First-principles data

AlBP2 (space group Amm2)
functional: r2SCAN+rVV10
remark: doubtful: it relaxed to a cell whose proportions differ from the given one's by over 8%
unit cell volume (Z = 6): 476.8 Å³

Rh3Pu (space group Pm-3m)
functional: MACE-MPA-0 (machine-learned potential)
unit cell volume: 66.18 Å³
number of atoms in the cell: 4

ZnSn2O3 (space group P4/nmm)
functional: LDA
cell volume V: 193.9 Å³
number of formula units Z: 2

Cd2EuP2 (space group P-3m1)
functional: r2SCAN+D3
cell volume V (Z = 1): 113.3 Å³
volume per atom: 22.66 Å³

B2 SnTe
functional: r²SCAN
unit cell volume: 58.52 Å³
number of atoms in the cell: 2
volume per atom: 29.26 Å³

half-Heusler CdLiSb
functional: r²SCAN
conventional cell volume (Z = 4): 298.6 Å³
volume per atom: 24.88 Å³

PdMnFe6B4 (space group Amm2)
functional: PBEsol
conventional cell volume (24 atoms): 217.6 Å³
volume per atom: 9.065 Å³

rock-salt ThN
functional: r²SCAN
unit cell volume (8 atoms): 138.1 Å³
volume per atom: 17.27 Å³

FeLa2KO6 (space group R-3)
functional: r2SCANh
unit cell volume (hexagonal axes): 421.1 Å³
number of atoms in the cell: 30

CuAu (space group P-6m2)
functional: r²SCAN
unit cell volume (2 atoms): 29.80 Å³
volume per atom: 14.90 Å³

Cs3Cd2Br3Cl4 (space group Immm)
functional: r2SCAN+rVV10
unit cell volume: 797.5 Å³
number of atoms in the cell: 24

Ir3Ge4 (space group R-3m)
functional: SevenNet-l3i5 (machine-learned potential)
cell volume (hexagonal axes): 356.2 Å³
number of atoms in the cell: 21
volume per atom: 16.96 Å³

Re2SSeTe2 (space group P3m1)
functional: rev-vdW-DF2
unit cell volume: 131.1 Å³
number of formula units Z: 1

Ni2Pt2SiGe3 (space group Pm)
functional: PET-OMat-S (machine-learned potential)
unit-cell volume: 119.8 Å³
number of atoms in the cell: 8
volume per atom: 14.98 Å³

minrecordite ZnCaC2O6
functional: LDA+U
unit cell volume (hexagonal axes): 305.5 Å³
number of formula units Z: 3

Pd6SiSb2 (space group P-62m)
functional: PBEsol
unit cell volume: 144.5 Å³
number of atoms in the cell: 9

SmSrK2H6 (space group P4/nmm)
functional: PBE
unit cell volume (20 atoms): 347.2 Å³
volume per atom: 17.36 Å³

ZnCa3 (space group P4/mmm)
functional: r²SCAN
cell volume: 133.9 Å³
number of atoms in the cell: 4

PtCu2Ag (space group P-6m2)
functional: r²SCAN
cell volume (4 atoms): 56.35 Å³
volume per atom: 14.09 Å³

ZrSb2 (space group Fddd)
functional: MACE-MPA-0 (machine-learned potential)
cell volume: 551.8 Å³
number of formula units Z: 8

Ir6TiScB (space group F-43m)
functional: PBE
unit cell volume: 512.7 Å³
number of formula units Z: 4
volume per atom: 14.24 Å³

MnPd12Cu6 (space group R-3)
functional: r²SCAN
unit cell volume (hexagonal axes): 795.7 Å³
number of formula units Z: 3

Cs2HfTe3 (space group C2/m)
functional: PBE
cell volume: 1235 Å³
number of formula units Z: 4
volume per atom: 51.45 Å³

Ni2GaS3 (space group Cc)
functional: PBEsol
unit cell volume: 399.1 Å³
number of formula units Z: 4

Ag6Ni (space group I4/mmm)
functional: HSE06
unit cell volume: 232.6 Å³
number of atoms in the cell: 14
volume per atom: 16.61 Å³

Zn8Be8Ge15RuN32 (space group P-4)
functional: B3LYP
unit cell volume (Z = 1): 674.6 Å³

YGa6 (space group Pm-3m)
functional: PBEsol
volume of the unit cell (7 atoms): 199.8 Å³
volume per atom: 28.54 Å³

AlZnLa (space group Imm2)
functional: PBEsol
unit cell volume: 265.7 Å³
number of formula units Z: 4

Pt2Ti4B9 (space group P3m1)
functional: r²SCAN
unit-cell volume (30 atoms): 285.0 Å³
volume per atom: 9.500 Å³

3R-CrCuO2
functional: r2SCAN+U
conventional cell volume (hexagonal axes): 131.2 Å³
number of formula units Z: 3

IrRu2O5 (space group C2/m)
functional: r²SCAN
unit cell volume: 1056 Å³
number of formula units Z: 12

Al3GaIn2P6 (space group Cm)
functional: PET-OMat-S+D3(BJ) (machine-learned potential)
unit cell volume: 524.4 Å³
number of formula units Z: 2